* In₂Zr₉Sc (P4/mmm, no. 123), Sn at the In position, 1/4 substitution: HSE06 substitution energy E_sub -0.55 eV
* Ga₈Ru₃Y₃ (C2/m, no. 12), Pt at the Ru position (4-fold site), 1/6 substitution: PET-OMat-S (machine-learned potential) substitution energy E_sub -1.19 eV
* Ti2TaZn6 (P6/mmm), Ag substituting for Zn, 1 in 18: r2SCAN substitution energy E_sub 0.90 eV
* TiCaGeO₅ (C2/c, no. 15), In at the Ti position, 1/4 substitution: r2SCAN substitution energy E_sub 7.14 eV
* SrAl4O7 (C2/c), Ag substituting for Sr, 1 in 4: HSE06 substitution energy E_sub 8.04 eV
* chalcopyrite CuBSe2 (I-42d), In substituting for Cu, 1 in 10: LDA (remark: doubtful: it includes the strain energy of another functional's geometry) substitution energy E_sub 2.65 eV
* D022 Pd₃Ta, Lu at the Pd position (site 1 of 2), 1/27 substitution: HSE06 (remark: doubtful: it includes the strain energy of another functional's geometry) substitution energy E_sub 1.62 eV
* A15 IrTi₃, Ga at the Ti position, 1/24 substitution: vdW-DF3-opt2 (remark: doubtful: it includes the strain energy of another functional's geometry) substitution energy E_sub -0.32 eV
* H₆AlO₄I (C2/c, no. 15), Se at the I position, 1/4 substitution: PET-OMat-S (machine-learned potential) substitution energy E_sub 1.97 eV
* Cr₂Y₂C₃ (C2/m, no. 12), B at the C position (3-fold site), 1/12 substitution: PBEsol substitution energy E_sub 0.39 eV
* MgB₄ (Pnma, no. 62), Ta at the Mg position, 1/8 substitution: r2SCAN substitution energy E_sub 2.79 eV